Computed values

| crystal | symmetry | theory | remark | result |
|---|---|---|---|---|
| LaAlSi | P-6m2 | r2SCAN meta-GGA | - | conventional cell volume (3 atoms) 69.27 Å³; volume per atom 23.09 Å³ |
| IrPdZn6 | Pmm2 | r2SCAN meta-GGA | - | volume of the unit cell (8 atoms) 110.2 Å³ |
| HfAgCu4 | F-43m | r2SCAN meta-GGA | - | unit cell volume (24 atoms) 328.9 Å³; volume per atom 13.70 Å³ |
| δ′-Ti2N | I41/amd | CHGNet 0.3.0 (machine-learned potential) | - | unit cell volume (12 atoms) 149.7 Å³; volume per atom 12.48 Å³ |
| BiAlO3 | R3m | MACE-MPA-0 (machine-learned potential) | - | volume of the conventional unit cell (hexagonal axes, Z = 3) 176.1 Å³; volume per atom 11.74 Å³ |
| Sc4GeTe4 | C2/m | r2SCAN+D4 | - | cell volume 479.2 Å³; number of formula units Z 2 |
| Sn2GeSi3N8 | Pm | DFT (PBE) | - | cell volume V 179.5 Å³; number of atoms in the cell 14 |
| thorium pyrophosphate (ThP2O7) | P2_1/m | r2SCAN+rVV10 | - | unit cell volume (Z = 2) 336.2 Å³ |
| ScRhSn | P63/mmc | r2SCAN meta-GGA | - | cell volume V (Z = 2) 110.8 Å³; volume per atom 18.47 Å³ |
| Zr3Zn4In2 | C2/m | DFT (PBEsol) | - | cell volume V (18 atoms) 327.6 Å³ |
| Mg4ZnO5 | I4/m | rigid-ion Morse (force field) | - | volume of the conventional unit cell (20 atoms) 188.6 Å³ |
| Ge13Sn3 | R3m | PET-MAD-S 1.6 (machine-learned potential) | - | unit-cell volume (hexagonal axes) 1214 Å³; number of formula units Z 3 |
| MoAu6Al | P4/mmm | r2SCAN meta-GGA | not the ground state | unit cell volume 138.1 Å³; number of formula units Z 1 |
| V | Im-3m | r2SCAN meta-GGA | - | volume of the conventional unit cell 26.62 Å³; number of atoms in the cell 2 |
| Zn2H2O | I-4m2 | r2SCAN meta-GGA | - | conventional cell volume (10 atoms) 112.8 Å³ |
| LaPd4Te2 | P4_2/mnm | r2SCAN meta-GGA | - | unit-cell volume (14 atoms) 283.9 Å³; volume per atom 20.28 Å³ |
| germanium carbide (GeC) | Pnnm | GFN1-xTB (tight binding) | - | unit cell volume (8 atoms) 102.0 Å³ |
| AlGa3P4 | P-43m | DFT (PBE) | - | volume of the conventional unit cell 167.7 Å³; number of atoms in the cell 8 |
| RbBeP | P-6m2 | r2SCAN meta-GGA | - | unit-cell volume (Z = 1) 67.21 Å³ |
| Ga7SbSe20 | Cm | rev-vdW-DF2 | - | volume of the unit cell 1443 Å³; number of atoms in the cell 56 |
| CsRbLi4Br6 | C2/m | DFT (PBEsol) | - | volume of the unit cell (24 atoms) 659.2 Å³; volume per atom 27.47 Å³ |
| Ba4LaO5 | I4 | DFT (PBEsol) | - | unit-cell volume 393.0 Å³; number of atoms in the cell 20; volume per atom 19.65 Å³ |
| MoGeAs | P3_212 | optB88-vdW | - | volume of the conventional unit cell (9 atoms) 145.6 Å³ |
| YB2C2 | P4/mbm | r2SCAN meta-GGA | - | unit cell volume (10 atoms) 102.1 Å³ |